First-principles data

ZrMn6Sn6 [P6/mmm] | GGA-PBE | unit cell volume (Z = 1) 226.1 Å³
C4H8BrNO2 [No. 19] | r2SCAN+rVV10 | unit cell volume (Z = 4) 620.8 Å³